DFT results

Task: estimate the r2SCAN result for the (100) surface of zinc-blende CuCl in F-43m (ending in half a plane of Cu over Cl, from the bulk band edges).
Answer: surface ionization energy 4.76 eV